Simulation summary

Calculations on trigonal RaSr2As2 (#164) with r2SCAN+rVV10 shifted to the HSE06 gap yield a theoretical onset–gap separation (E_onset − E_gap) of 0.09 eV, a direct optical absorption onset E_onset at 10 μm⁻¹ of 2.49 eV, a 589 nm absorption coefficient due to k-conserving transitions of 2.2 per μm and an ideal solar conversion efficiency of a 0.5 micron thick PV cell without phonon-assisted absorption of 20.1 %.
With r2SCAN shifted to the HSE06 gap, we obtain for monoclinic AgV3O8 (#11) a theoretical onset–gap separation (E_onset − E_gap) of 0.25 eV, a direct optical absorption onset E_onset at 10 μm⁻¹ of 3.35 eV, a 589 nm absorption coefficient due to k-conserving transitions of 0.00 per μm and an ideal solar conversion efficiency of a 0.5 micron thick PV cell without phonon-assisted absorption of 14.7 %.
With r2SCAN+rVV10 shifted to the HSE06 gap, we obtain for monoclinic Sr3AsN (#11) a theoretical onset–gap separation (E_onset − E_gap) of 0.40 eV, a direct optical absorption onset E_onset at 10 μm⁻¹ of 2.32 eV, a 589 nm absorption coefficient due to k-conserving transitions of 3.4 per μm and an ideal solar conversion efficiency of a 0.5 micron thick PV cell without phonon-assisted absorption of 21.3 %.
Calculations on monoclinic C6H4ClCu2N5 (#9) with r2SCAN+rVV10 shifted to the HSE06 gap yield a theoretical onset–gap separation (E_onset − E_gap) of 0.13 eV, a direct optical absorption onset E_onset at 10 μm⁻¹ of 3.40 eV, a 589 nm absorption coefficient due to k-conserving transitions of 0.00 per μm and an ideal solar conversion efficiency of a 0.5 micron thick PV cell without phonon-assisted absorption of 10.5 %.
Calculations on rhombohedral Rb2K2CdAs2 (#166) with r2SCAN+rVV10 shifted to the HSE06 gap yield a theoretical onset–gap separation (E_onset − E_gap) of 0.72 eV, a direct optical absorption onset E_onset at 10 μm⁻¹ of 2.48 eV, a 589 nm absorption coefficient due to k-conserving transitions of 3.4 per μm and an ideal solar conversion efficiency of a 0.5 micron thick PV cell without phonon-assisted absorption of 15.7 %.
Calculations on RbNdTeSe (R3m) with r2SCAN+rVV10 shifted to the HSE06 gap (remark: 4f levels left out) yield a theoretical onset–gap separation (E_onset − E_gap) of 0.72 eV, a direct optical absorption onset E_onset at 10 μm⁻¹ of 2.92 eV, a 589 nm absorption coefficient due to k-conserving transitions of 0.00 per μm and an ideal solar conversion efficiency of a 0.5 micron thick PV cell without phonon-assisted absorption of 5.2 %.
Calculations on monoclinic YAu2(SO4)4 (#12) with r2SCAN shifted to the HSE06 gap yield a theoretical onset–gap separation (E_onset − E_gap) of 0.12 eV, a direct optical absorption onset E_onset at 10 μm⁻¹ of 4.01 eV, a 589 nm absorption coefficient due to k-conserving transitions of 1.3 per μm and an ideal solar conversion efficiency of a 0.5 micron thick PV cell without phonon-assisted absorption of 4.2 %.
With r2SCAN+rVV10 shifted to the HSE06 gap, we obtain for monoclinic Tl3DyBi2S6 (#12) (remark: 4f levels left out) a theoretical onset–gap separation (E_onset − E_gap) of 0.63 eV, a direct optical absorption onset E_onset at 10 μm⁻¹ of 2.55 eV, a 589 nm absorption coefficient due to k-conserving transitions of 0.54 per μm and an ideal solar conversion efficiency of a 0.5 micron thick PV cell without phonon-assisted absorption of 13.2 %.
Calculations on Ag4PdF7 (P1) with r2SCAN shifted to the HSE06 gap yield a theoretical onset–gap separation (E_onset − E_gap) of 0.07 eV, a direct optical absorption onset E_onset at 10 μm⁻¹ of 1.49 eV and an ideal solar conversion efficiency of a 0.5 micron thick PV cell without phonon-assisted absorption of 30.5 %.
Calculations on trigonal PbRuTeO6 (#149) with r2SCAN shifted to the HSE06 gap yield a theoretical onset–gap separation (E_onset − E_gap) of 0.01 eV, a direct optical absorption onset E_onset at 10 μm⁻¹ of 2.01 eV, a 589 nm absorption coefficient due to k-conserving transitions of 17 per μm and an ideal solar conversion efficiency of a 0.5 micron thick PV cell without phonon-assisted absorption of 22.7 %.
Calculations on orthorhombic BaHo2Te4 (#62) with r2SCAN+rVV10 shifted to the HSE06 gap (remark: 4f levels left out) yield a theoretical onset–gap separation (E_onset − E_gap) of 0.79 eV, a direct optical absorption onset E_onset at 10 μm⁻¹ of 2.72 eV, a 589 nm absorption coefficient due to k-conserving transitions of 0.94 per μm and an ideal solar conversion efficiency of a 0.5 micron thick PV cell without phonon-assisted absorption of 13.8 %.
Calculations on Fr3KTe2 (P-4m2) with r2SCAN+rVV10 shifted to the HSE06 gap yield a theoretical onset–gap separation (E_onset − E_gap) of 0.60 eV, a direct optical absorption onset E_onset at 10 μm⁻¹ of 3.32 eV, a 589 nm absorption coefficient due to k-conserving transitions of 0.00 per μm and an ideal solar conversion efficiency of a 0.5 micron thick PV cell without phonon-assisted absorption of 7.0 %.
With r2SCAN+U shifted to the HSE06 gap, we obtain for Tl2CuCo3F12 (P1) a theoretical onset–gap separation (E_onset − E_gap) of 0.00 eV, a direct optical absorption onset E_onset at 10 μm⁻¹ of 1.89 eV and an ideal solar conversion efficiency of a 0.5 micron thick PV cell without phonon-assisted absorption of 21.7 %.
With r2SCAN shifted to the HSE06 gap, we obtain for Li2SrHgF8 (P-1) a theoretical onset–gap separation (E_onset − E_gap) of 0.01 eV and an ideal solar conversion efficiency of a 0.5 micron thick PV cell without phonon-assisted absorption of 29.6 %.
Calculations on orthorhombic Rb2ZrTeS2 (#63) with r2SCAN+rVV10 shifted to the HSE06 gap yield a theoretical onset–gap separation (E_onset − E_gap) of 0.52 eV, a direct optical absorption onset E_onset at 10 μm⁻¹ of 2.71 eV, a 589 nm absorption coefficient due to k-conserving transitions of 0.40 per μm and an ideal solar conversion efficiency of a 0.5 micron thick PV cell without phonon-assisted absorption of 13.4 %.
With r2SCAN+rVV10 shifted to the HSE06 gap, we obtain for monoclinic Na3Er2SbTe6 (#12) (remark: 4f levels left out) a theoretical onset–gap separation (E_onset − E_gap) of 0.10 eV, a direct optical absorption onset E_onset at 10 μm⁻¹ of 2.49 eV, a 589 nm absorption coefficient due to k-conserving transitions of 0.00 per μm and an ideal solar conversion efficiency of a 0.5 micron thick PV cell without phonon-assisted absorption of 13.3 %.
Calculations on tetragonal SrYSe2F (#129) with r2SCAN shifted to the HSE06 gap yield a theoretical onset–gap separation (E_onset − E_gap) of 0.11 eV, a direct optical absorption onset E_onset at 10 μm⁻¹ of 3.39 eV, a 589 nm absorption coefficient due to k-conserving transitions of 0.57 per μm and an ideal solar conversion efficiency of a 0.5 micron thick PV cell without phonon-assisted absorption of 10.4 %.
With r2SCAN+rVV10 shifted to the HSE06 gap, we obtain for C12H24Br8Fe3N24 (P-3) a theoretical onset–gap separation (E_onset − E_gap) of 0.34 eV, a direct optical absorption onset E_onset at 10 μm⁻¹ of 3.87 eV, a 589 nm absorption coefficient due to k-conserving transitions of 0.00 per μm and an ideal solar conversion efficiency of a 0.5 micron thick PV cell without phonon-assisted absorption of 2.5 %.
With r2SCAN shifted to the HSE06 gap, we obtain for monoclinic RbAcPdO3 (#12) a theoretical onset–gap separation (E_onset − E_gap) of 1.17 eV, a direct optical absorption onset E_onset at 10 μm⁻¹ of 3.37 eV, a 589 nm absorption coefficient due to k-conserving transitions of 0.00 per μm and an ideal solar conversion efficiency of a 0.5 micron thick PV cell without phonon-assisted absorption of 2.7 %.
With r2SCAN shifted to the HSE06 gap with spin–orbit coupling, we obtain for monoclinic Sr6Bi2PN (#14) a theoretical onset–gap separation (E_onset − E_gap) of 0.00 eV, a direct optical absorption onset E_onset at 10 μm⁻¹ of 1.89 eV, a 589 nm absorption coefficient due to k-conserving transitions of 17 per μm and an ideal solar conversion efficiency of a 0.5 micron thick PV cell without phonon-assisted absorption of 25.2 %.
With r2SCAN shifted to the HSE06 gap, we obtain for monoclinic Cs4CdZnPb2 (#12) a theoretical onset–gap separation (E_onset − E_gap) of 0.30 eV, a direct optical absorption onset E_onset at 10 μm⁻¹ of 1.40 eV, a 589 nm absorption coefficient due to k-conserving transitions of 66 per μm and an ideal solar conversion efficiency of a 0.5 micron thick PV cell without phonon-assisted absorption of 18.3 %.
With r2SCAN shifted to the HSE06 gap with spin–orbit coupling, we obtain for monoclinic BiAtCl2 (#12) a theoretical onset–gap separation (E_onset − E_gap) of 0.14 eV, a direct optical absorption onset E_onset at 10 μm⁻¹ of 2.12 eV, a 589 nm absorption coefficient due to k-conserving transitions of 9.1 per μm and an ideal solar conversion efficiency of a 0.5 micron thick PV cell without phonon-assisted absorption of 24.3 %.
With r2SCAN shifted to the HSE06 gap, we obtain for trigonal CaRu2O6 (#162) a theoretical onset–gap separation (E_onset − E_gap) of 0.16 eV, a direct optical absorption onset E_onset at 10 μm⁻¹ of 2.57 eV, a 589 nm absorption coefficient due to k-conserving transitions of 0.00 per μm and an ideal solar conversion efficiency of a 0.5 micron thick PV cell without phonon-assisted absorption of 11.3 %.
With r2SCAN+rVV10 shifted to the HSE06 gap, we obtain for C28H20N4O10 (P-1) a theoretical onset–gap separation (E_onset − E_gap) of 0.02 eV, a direct optical absorption onset E_onset at 10 μm⁻¹ of 2.65 eV, a 589 nm absorption coefficient due to k-conserving transitions of 0.00 per μm and an ideal solar conversion efficiency of a 0.5 micron thick PV cell without phonon-assisted absorption of 15.2 %.
Calculations on monoclinic NaBaSbS3 (#14) with r2SCAN+rVV10 shifted to the HSE06 gap yield a theoretical onset–gap separation (E_onset − E_gap) of 0.02 eV, a direct optical absorption onset E_onset at 10 μm⁻¹ of 3.29 eV, a 589 nm absorption coefficient due to k-conserving transitions of 0.00 per μm and an ideal solar conversion efficiency of a 0.5 micron thick PV cell without phonon-assisted absorption of 7.6 %.
With r2SCAN+rVV10 shifted to the HSE06 gap, we obtain for monoclinic C20H10O2 (#15) a theoretical onset–gap separation (E_onset − E_gap) of 0.00 eV, a direct optical absorption onset E_onset at 10 μm⁻¹ of 2.55 eV, a 589 nm absorption coefficient due to k-conserving transitions of 0.00 per μm and an ideal solar conversion efficiency of a 0.5 micron thick PV cell without phonon-assisted absorption of 10.0 %.